DFT results

formula  symmetry  theory  result
BeSO4  I-4  LDA  cell volume V (Z = 2) 134.6 Å³
V4Ru5Ge (vanadium ruthenium germanide)  P4/mmm  r²SCAN  cell volume V (10 atoms) 134.5 Å³
SrCaNH  R3m  TPSS  cell volume V (hexagonal axes, 12 atoms) 215.0 Å³
Y2In3N5  I4/mmm  GGA-PBE  cell volume V 279.8 Å³; number of formula units Z 2